r²SCAN gives Pd5CoTe (P4/mmm) a minimum Pd–Te interatomic distance of 2.68 Å, a minimum Co–Pd interatomic distance of 2.73 Å and a shortest Pd–Pd bond length of 2.73 Å.
r2SCAN+rVV10 predicts that PbCeI6 (C2/c) has a minimum Ce–I interatomic distance of 3.02 Å and a minimum Pb–I interatomic distance of 3.19 Å.
r2SCAN+U predicts that W4O14P (P212121) has a minimum P–O interatomic distance of 1.52 Å and a minimum W–O interatomic distance of 1.81 Å.
r2SCAN+rVV10 predicts that FeDy6Sb2 (P-62m) has a minimum Dy–Fe interatomic distance of 2.83 Å and a minimum Dy–Sb interatomic distance of 3.19 Å.
r²SCAN predicts that Co7Ir3 (Amm2) has a shortest Co–Co bond length of 2.47 Å and a minimum Co–Ir interatomic distance of 2.56 Å.
r²SCAN gives Mn3Hf2Ge (R-3m) a shortest Mn–Mn bond length of 2.54 Å, a minimum Mn–Ge interatomic distance of 2.57 Å and a minimum Hf–Mn interatomic distance of 2.98 Å.
r²SCAN predicts that ZrRhGe (P-62m) has a minimum Rh–Ge interatomic distance of 2.58 Å and a minimum Zr–Rh interatomic distance of 2.77 Å.
r²SCAN predicts that Nb2Fe5GaB2 (P4/mbm) has a minimum Fe–B interatomic distance of 2.10 Å, a minimum Nb–B interatomic distance of 2.46 Å and a minimum Fe–Ga interatomic distance of 2.49 Å.
r²SCAN gives MoW4Mg5Sr10O30 (P-1) a minimum Mo–O interatomic distance of 1.91 Å, a minimum W–O interatomic distance of 1.92 Å, a minimum Mg–O interatomic distance of 2.06 Å and a minimum Sr–O interatomic distance of 2.58 Å.
r²SCAN predicts that AuPd6Ba2Si (C2/m) has a minimum Pd–Si interatomic distance of 2.36 Å, a minimum Pd–Au interatomic distance of 2.73 Å and a minimum Ba–Pd interatomic distance of 3.21 Å.
r²SCAN gives Pd6YGe4 (P-6m2) a minimum Pd–Ge interatomic distance of 2.46 Å and a minimum Y–Ge interatomic distance of 3.08 Å.
r²SCAN predicts that Rh6CrV (P4/mmm) has a shortest Rh–Rh bond length of 2.66 Å, a minimum V–Rh interatomic distance of 2.67 Å and a minimum Cr–Rh interatomic distance of 2.68 Å.
r2SCAN+U gives Mo2O8S (P21) a minimum S–O interatomic distance of 1.46 Å and a minimum Mo–O interatomic distance of 1.74 Å.
r²SCAN predicts that Al2Zr2Mg (P4/mbm) has a shortest Al–Al bond length of 2.52 Å, a minimum Zr–Al interatomic distance of 2.82 Å and a minimum Mg–Al interatomic distance of 2.91 Å.
r2SCAN+rVV10 gives C2H2F3NO (P212121) a minimum H–N interatomic distance of 1.03 Å, a minimum C–H interatomic distance of 1.10 Å, a minimum C–O interatomic distance of 1.22 Å and a minimum C–F interatomic distance of 1.34 Å.
r2SCAN+rVV10 gives K8O3I2 (C2/m) a minimum K–O interatomic distance of 2.55 Å and a minimum K–I interatomic distance of 3.46 Å.
r²SCAN predicts that W2Gd2O9 (P-1) has a minimum W–O interatomic distance of 1.79 Å and a minimum Gd–O interatomic distance of 2.33 Å.
r²SCAN predicts that CoYLa2 (Pnma) has a minimum Y–Co interatomic distance of 2.78 Å and a minimum La–Co interatomic distance of 2.85 Å.
r2SCAN+rVV10 gives ThPbK2S4 (P2/m) a minimum Th–S interatomic distance of 2.76 Å, a minimum Pb–S interatomic distance of 2.97 Å and a minimum K–S interatomic distance of 3.13 Å.
r2SCAN+rVV10 gives HfY3Sb5 (P63/mcm) a minimum Hf–Sb interatomic distance of 2.92 Å, a shortest Sb–Sb bond length of 3.09 Å and a minimum Y–Sb interatomic distance of 3.15 Å.
r²SCAN gives Ag8Mg2Sb (C2/m) a shortest Ag–Ag bond length of 2.83 Å, a minimum Mg–Ag interatomic distance of 2.83 Å and a minimum Ag–Sb interatomic distance of 2.96 Å.
r²SCAN predicts that Mo8Ti (I4/mmm) has a shortest Mo–Mo bond length of 2.69 Å and a minimum Ti–Mo interatomic distance of 2.75 Å.
r²SCAN predicts that Cu6ZnAl (P-6m2) has a shortest Cu–Cu bond length of 2.54 Å, a minimum Cu–Al interatomic distance of 2.57 Å and a minimum Cu–Zn interatomic distance of 2.57 Å.
r²SCAN predicts that MnPd14Au (P4/mmm) has a shortest Pd–Pd bond length of 2.74 Å, a minimum Mn–Pd interatomic distance of 2.76 Å and a minimum Pd–Au interatomic distance of 2.77 Å.
r²SCAN gives BiCa2Rb3O6 (C2/m) a minimum Bi–O interatomic distance of 2.16 Å, a minimum Ca–O interatomic distance of 2.40 Å and a minimum Rb–O interatomic distance of 2.82 Å.
r²SCAN gives NbScBa2S6 (R-3m) a minimum Nb–S interatomic distance of 2.42 Å, a minimum Sc–S interatomic distance of 2.48 Å and a minimum Ba–S interatomic distance of 3.47 Å.
r²SCAN predicts that Pd6CrMo (P4/mmm) has a minimum Mo–Pd interatomic distance of 2.73 Å, a shortest Pd–Pd bond length of 2.73 Å and a minimum Cr–Pd interatomic distance of 2.76 Å.
r2SCAN+rVV10 gives C12H12ClN3O5 (P-1) a minimum H–N interatomic distance of 1.03 Å, a minimum C–H interatomic distance of 1.08 Å, a minimum C–O interatomic distance of 1.21 Å, a minimum O–N interatomic distance of 1.23 Å, a shortest N–N bond length of 1.30 Å and a minimum C–N interatomic distance of 1.31 Å.
r²SCAN gives FeYbGe (C2/m) a minimum Fe–Ge interatomic distance of 2.45 Å and a minimum Yb–Ge interatomic distance of 2.91 Å.
r2SCAN+U predicts that 6H-SrMnO3 (P63/mmc) has a minimum Mn–O interatomic distance of 1.88 Å and a minimum Sr–O interatomic distance of 2.72 Å.
r²SCAN gives TiLi2Na2S4 (I-42m) a minimum Ti–S interatomic distance of 2.25 Å, a minimum Li–S interatomic distance of 2.49 Å and a minimum Na–S interatomic distance of 2.75 Å.
r²SCAN predicts that MoAm2Ra3O9 (P-3m1) has a minimum Mo–O interatomic distance of 1.96 Å, a minimum Am–O interatomic distance of 2.21 Å and a minimum Ra–O interatomic distance of 3.07 Å.